PBEsol+DMFT run on CoNiAu2Cu2In2 in Pmmm, 2 + 2 superlattice (remark: not the ground state) finished: electronic heat capacity coefficient γ = 16.848 mJ/(mol K²)
PBEsol+DMFT run on Sc5Co4Pb in P4/mmm finished: electronic heat capacity coefficient γ = 19.65 mJ/(mol K²)
PBEsol+DMFT run on triiron nitride (Fe3N) in P6_322 finished: electronic heat capacity coefficient γ = 52.80 mJ/(mol K²)
PBEsol+DMFT run on ZrVB4 in P6/mmm, 1 + 1 superlattice finished: electronic heat capacity coefficient γ = 5.064 mJ/(mol K²)
PBEsol+DMFT run on Fe4CoNiB4 in C2/m finished: electronic heat capacity coefficient γ = 184.3 mJ/(mol K²)
PBEsol+DMFT run on Ti2Ge2O7 in C2/m finished: electronic heat capacity coefficient γ = 34.19 mJ/(mol K²)
PBEsol+DMFT run on Ta4VN5 in P-6m2 finished: electronic heat capacity coefficient γ = 1.29 mJ/(mol K²)
PBEsol+DMFT run on Ta3Fe7CoSn in R3m finished: electronic heat capacity coefficient γ = 113.39 mJ/(mol K²)
PBEsol+DMFT run on Hf2Mo2C3 in C2/m, (001) surface, 10.4 Å film finished: electronic heat capacity coefficient γ = 11.844 mJ/(mol K²)
PBEsol+DMFT run on CoNiCuAl2 in P3m1 finished: electronic heat capacity coefficient γ = 9.395 mJ/(mol K²)
PBEsol+DMFT run on ScMoB2 in Amm2 finished: electronic heat capacity coefficient γ = 3.856 mJ/(mol K²)
PBEsol+DMFT run on Ta2NbN3 in P-62c finished: electronic heat capacity coefficient γ = 1.356 mJ/(mol K²)